{"formula": "YSc", "sg": "C2/m", "xc": "r2SCAN", "resistivity times mean free path along worst axis [×10⁻¹⁶ Ω m²]": 74.4}
{"formula": "LaNi2Si", "sg": "P6_3/mmc", "xc": "r2SCAN", "width of hyperbolic range [eV]": 0.00, "mean interband ε2 from 800 to 2500 nm": 26}
{"formula": "Ti3NbMn2", "sg": "P4/mmm", "xc": "r2SCAN", "states at the Fermi level per eV per atom of its element (Ti 3d)": 0.61, "states at the Fermi level per eV per atom of its element (Nb 4d)": 0.97, "states at the Fermi level per eV per atom of its element (Mn 3d)": 0.92}
{"formula": "MgSn3Br8", "sg": "C222", "xc": "r2SCAN+rVV10", "electron density of states mass [m_e]": 0.57, "effective density of conduction states at 300 K [per cm³]": 1.1e+19, "distance to the next conduction band [eV]": 0.07, "hole mass [m_e]": 0.22, "hole density of states mass [m_e]": 0.47, "effective density of valence states at 300 K [per cm³]": 8.2e+18}
{"formula": "HgZn2S3", "sg": "Imm2", "xc": "r2SCAN", "volume [Å³/atom]": 21.5}
{"formula": "LiAgS", "sg": "Fddd", "xc": "r2SCAN", "energy above hull [meV/atom]": 0.0, "cohesive energy [eV/atom]": 3.29, "density [g/cm³]": 4.32}
{"formula": "NiV2Se5", "sg": "Cmcm", "xc": "HSE06", "calculated band gap [eV]": 0.00}
{"formula": "Cr5Ir", "sg": "P4/mmm", "xc": "PET-OMat-S (machine-learned potential)", "volume [Å³/atom]": 12.1}
{"formula": "V3Zn", "sg": "Pm-3n", "xc": "r2SCAN", "density [g/cm³]": 6.57, "energy above competing phases [meV/atom]": 27, "cohesive energy [eV/atom]": 3.89, "states at Fermi level [per eV per atom]": 1.12}
{"formula": "Y4RuPt3", "sg": "P4/mmm", "xc": "r2SCAN", "interband ε2 (0.5 eV)": 46, "interband ε2 (0.75 eV)": 37, "interband ε2 (1 eV)": 29, "interband ε2 (1.25 eV)": 23, "interband ε2 (1.5 eV)": 19, "interband ε2 (2 eV)": 12}
{"formula": "HfCuAu", "sg": "I4mm", "xc": "r2SCAN", "states at the Fermi level [per eV per atom]": 0.32}
{"formula": "NiCo3O8", "sg": "R-3m", "xc": "HSE06", "sizes of the largest moments within atomic spheres (Co) [μB]": 1.04}
{"formula": "Nb3Co3Al2", "sg": "R32", "xc": "MACE-MPA-0 (machine-learned potential)", "energy of formation [eV/atom]": -0.17}
{"formula": "La8As3NSe4", "sg": "R-3m", "xc": "r2SCAN+rVV10", "states at the Fermi level [per eV per atom]": 0.37}
{"formula": "Ca3La3Pt4", "sg": "Amm2", "xc": "r2SCAN", "volume [Å³/atom]": 26.2}
{"formula": "Zr6ZnBi2", "sg": "P-62m", "xc": "r2SCAN+SOC", "energy of formation [eV/atom]": -0.40}